Crystal	Symmetry	Functional	Result
hexagonal In2Ni4ZrHf	#187	DFT-r2SCAN	average Bader volume of Hf 14.2 Å^3; average Bader volume of Zr 14.2 Å^3; average Bader volume of Ni 15.3 Å^3; average Bader volume of In 18.2 Å^3
orthorhombic In3Pd2Ba3	#63	DFT-r2SCAN	average Bader volume of Ba 30.6 Å^3; average Bader volume of Pd 29.0 Å^3; average Bader volume of In 33.6 Å^3
Sc2V2C3	C2/m	DFT-r2SCAN	average Bader volume of Sc 10.2 Å^3; average Bader volume of V 11.6 Å^3; average Bader volume of C 14.1 Å^3
rhombohedral GaNiCa2	#160	r²SCAN+rVV10	average Bader volume of Ca 24.5 Å^3; average Bader volume of Ni 29.1 Å^3; average Bader volume of Ga 29.4 Å^3
Nb3Fe8Ir	R3m	DFT-r2SCAN	average Bader volume of Nb 14.2 Å^3; average Bader volume of Fe 12.1 Å^3; average Bader volume of Ir 20.1 Å^3
orthorhombic PdNiV	#44	DFT-r2SCAN	average Bader volume of V 9.8 Å^3; average Bader volume of Ni 12.3 Å^3; average Bader volume of Pd 16.2 Å^3
C14H10Cl4	P21	r²SCAN+rVV10	average Bader volume of C 10.3 Å^3; average Bader volume of H 6.3 Å^3; average Bader volume of Cl 29.1 Å^3
orthorhombic InSc2Si	#38	DFT-r2SCAN	average Bader volume of Sc 12.8 Å^3; average Bader volume of In 30.1 Å^3; average Bader volume of Si 29.1 Å^3
α-LiFeO2-type InLiO2	-	DFT-r2SCAN	average Bader volume of Li 3.3 Å^3; average Bader volume of In 11.3 Å^3; average Bader volume of O 14.5 Å^3
tetragonal ZnAu6Mg2	#136	DFT-r2SCAN	average Bader volume of Mg 5.4 Å^3; average Bader volume of Au 21.6 Å^3; average Bader volume of Zn 11.8 Å^3
monoclinic Ho2PmLi3Te6	#12	r²SCAN+rVV10	average Bader volume of Li 4.3 Å^3; average Bader volume of Pm 20.2 Å^3; average Bader volume of Ho 17.2 Å^3; average Bader volume of Te 45.9 Å^3
tetragonal CrGeNbO6	#102	r²SCAN+U	average Bader volume of Cr 7.8 Å^3; average Bader volume of Ge 6.0 Å^3; average Bader volume of Nb 8.8 Å^3; average Bader volume of O 11.8 Å^3
tetragonal Be2BaN2	#140	DFT-r2SCAN	average Bader volume of Ba 24.4 Å^3; average Bader volume of Be 1.8 Å^3; average Bader volume of N 19.6 Å^3
tetragonal Al3RuCo2	#123	DFT-r2SCAN	average Bader volume of Co 17.7 Å^3; average Bader volume of Ru 21.6 Å^3; average Bader volume of Al 5.1 Å^3
Cs3PaTe8	I-42m	r²SCAN+rVV10	average Bader volume of Cs 40.8 Å^3; average Bader volume of Pa 21.4 Å^3; average Bader volume of Te 47.6 Å^3
monoclinic InSrKAs2	#12	r²SCAN+rVV10	average Bader volume of K 24.7 Å^3; average Bader volume of Sr 21.6 Å^3; average Bader volume of In 24.4 Å^3; average Bader volume of As 42.6 Å^3
orthorhombic Cu3Sr2O5	#65	DFT-r2SCAN	average Bader volume of Sr 15.6 Å^3; average Bader volume of Cu 12.1 Å^3; average Bader volume of O 12.8 Å^3
Ca3GaSn3	C2/m	DFT-r2SCAN	average Bader volume of Ca 15.9 Å^3; average Bader volume of Ga 25.7 Å^3; average Bader volume of Sn 40.7 Å^3
tetragonal Ni15Fe4Nb	#123	DFT-r2SCAN	average Bader volume of Nb 11.9 Å^3; average Bader volume of Fe 10.2 Å^3; average Bader volume of Ni 11.3 Å^3
Mg2MnTe3	Cc	r²SCAN+rVV10	average Bader volume of Mg 7.6 Å^3; average Bader volume of Mn 17.4 Å^3; average Bader volume of Te 54.4 Å^3
La16Ni8O33	I-4	r²SCAN+U	average Bader volume of La 18.0 Å^3; average Bader volume of Ni 8.0 Å^3; average Bader volume of O 12.5 Å^3
tetragonal AlMg2La5	#139	DFT-r2SCAN	average Bader volume of La 31.7 Å^3; average Bader volume of Mg 28.0 Å^3; average Bader volume of Al 38.5 Å^3
monoclinic PbB2Cl8	#15	r²SCAN+rVV10	average Bader volume of Pb 23.3 Å^3; average Bader volume of B 2.5 Å^3; average Bader volume of Cl 29.8 Å^3
orthorhombic Mo6TaHf	#38	DFT-r2SCAN	average Bader volume of Hf 13.3 Å^3; average Bader volume of Ta 15.6 Å^3; average Bader volume of Mo 17.0 Å^3
monoclinic C12H18N4Se2	#15	r²SCAN+rVV10	average Bader volume of C 9.0 Å^3; average Bader volume of H 6.1 Å^3; average Bader volume of N 10.5 Å^3; average Bader volume of Se 37.2 Å^3
monoclinic Tl3RbCs2Cl6	#12	r²SCAN+rVV10	average Bader volume of Cs 38.5 Å^3; average Bader volume of Rb 28.9 Å^3; average Bader volume of Tl 33.5 Å^3; average Bader volume of Cl 35.9 Å^3
monoclinic AuCsI2Br2	#14	r²SCAN+rVV10	average Bader volume of Cs 38.1 Å^3; average Bader volume of Au 24.0 Å^3; average Bader volume of I 45.3 Å^3; average Bader volume of Br 36.8 Å^3
rhombohedral MgY3Ca3S8	#166	DFT-r2SCAN	average Bader volume of Ca 13.2 Å^3; average Bader volume of Y 14.7 Å^3; average Bader volume of Mg 5.8 Å^3; average Bader volume of S 31.8 Å^3
Ba9Y2Si6O24	R-3	DFT-r2SCAN	average Bader volume of Ba 24.1 Å^3; average Bader volume of Y 11.8 Å^3; average Bader volume of Si 2.8 Å^3; average Bader volume of O 16.2 Å^3
I4Cl	P1	r²SCAN+rVV10	average Bader volume of I 41.9 Å^3; average Bader volume of Cl 33.6 Å^3
C8H7BrO	Cc	r²SCAN+rVV10	average Bader volume of C 10.0 Å^3; average Bader volume of H 6.3 Å^3; average Bader volume of O 18.4 Å^3; average Bader volume of Br 36.9 Å^3
monoclinic Ba4AsPCl2	#10	r²SCAN+rVV10	average Bader volume of Ba 29.9 Å^3; average Bader volume of As 45.9 Å^3; average Bader volume of P 43.6 Å^3; average Bader volume of Cl 36.7 Å^3